First-principles data

* Gd3NbO7 (P-1, No. 2): r2SCAN mean Bader basin volume V_Bader of Gd 14.6 Å^3, mean Bader basin volume V_Bader of Nb 8.9 Å^3, mean Bader basin volume V_Bader of O 14.1 Å^3